Ca₃ScNiO₆ (space group R3̄c) / PBE+U / unit cell volume (hexagonal axes, 66 atoms) 797.3 Å³
BaSr2Sb2 (space group P-3m1) / r2SCAN+rVV10 / unit cell volume 210.2 Å³ / number of atoms in the cell 5
AgBiP₂S₆ (space group P1̄) / r2SCAN+rVV10 / unit cell volume 438.2 Å³ / number of formula units Z 2 / volume per atom 21.91 Å³
WTi₂Mo₂C₅ (space group R3m) / PET-OMAD-S (machine-learned potential) / unit cell volume (hexagonal axes) 301.6 Å³ / number of formula units Z 3
Th₂Pd₂In (space group P4/mbm) / r2SCAN / unit cell volume 240.4 Å³ / number of formula units Z 2
InTlF₆ (space group R3̄) / r2SCAN / unit cell volume (hexagonal axes, 24 atoms) 360.1 Å³ / volume per atom 15.00 Å³
ZnSb₂O₄ (space group P4₂/mbc) / r2SCAN / unit cell volume 436.5 Å³ / number of formula units Z 4
BaHf5Sn3 (space group Pmmm) / r2SCAN / unit cell volume (63 atoms) 1585 Å³ / volume per atom 25.16 Å³
NaZnH₃ (space group Pm3̄m) / PET-OMat-S (machine-learned potential) / unit cell volume 50.03 Å³ / number of formula units Z 1
Mn₂NiAg (space group P4/mmm) / LDA / unit cell volume (Z = 1) 51.93 Å³ / volume per atom 12.98 Å³
NbPd2 (space group I4/mmm) / r2SCAN / unit cell volume 95.40 Å³ / number of formula units Z 2
ZnSiAsP (space group I2₁2₁2₁) / PBEsol / unit cell volume (Z = 4) 319.1 Å³
Li3In2 (space group R-3m) / r2SCAN / unit cell volume (hexagonal axes, Z = 3) 283.8 Å³
ZrHf4Co (space group P4/mmm) / r2SCAN / unit cell volume 120.4 Å³ / number of atoms in the cell 6
Ta₄VW₅ (space group P4/mmm) / PET-OMat-S (machine-learned potential) / unit cell volume 166.2 Å³ / number of atoms in the cell 10 / volume per atom 16.62 Å³
Ag₂CdSiS₄ (space group I4̄2m) / HSE06 / unit cell volume 360.1 Å³ / number of formula units Z 2
InAl (space group Cmcm) / PBEsol / unit cell volume 168.9 Å³ / number of atoms in the cell 8
C13H8Cl2O (space group C2/c) / r2SCAN+rVV10 / unit cell volume 1040 Å³ / number of atoms in the cell 96
NaCl-type KI / PET-OMAD-S (machine-learned potential) / unit cell volume 343.9 Å³ / number of formula units Z 4
Ni₂CuSn (space group Fm3̄m) / r2SCAN / unit cell volume (16 atoms) 207.7 Å³
cubic KClO4 (space group F-43m) / r2SCAN+rVV10 / unit cell volume (24 atoms) 399.6 Å³
LiZn (space group Cmmm) / MACE-MPA-0 (machine-learned potential) / unit cell volume (4 atoms) 60.79 Å³
L21 HoAg₂In / r2SCAN / unit cell volume 330.9 Å³ / number of atoms in the cell 16
As2Te3 (space group Cm) / r2SCAN+rVV10 / unit cell volume 303.1 Å³ / number of atoms in the cell 10 / volume per atom 30.31 Å³
KBOS (space group Cc) / r2SCAN+rVV10 / unit cell volume 325.3 Å³ / number of formula units Z 4
K2RhO3 (space group Cmcm) / r2SCAN / unit cell volume (24 atoms) 396.0 Å³
Li₂UPuF₈ (space group I4̄) / r2SCAN+U / unit cell volume (24 atoms) 322.3 Å³
Cu₂ZnSnS₄ (space group Ama2) / PBEsol / unit cell volume (32 atoms) 625.5 Å³
SrCaPd₂Ga₂ (space group P3̄m1) / WC / unit cell volume 131.9 Å³ / number of formula units Z 1
eriochalcite (CuCl₂·2H₂O) / r2SCAN+rVV10 / unit cell volume 213.7 Å³ / number of atoms in the cell 18
α-VIr (space group Cmmm) / AM05 / unit cell volume 106.3 Å³ / number of formula units Z 4 / volume per atom 13.29 Å³
Mg₃Sc₄Ti (space group P4/mmm) / r2SCAN / unit cell volume (Z = 1) 181.8 Å³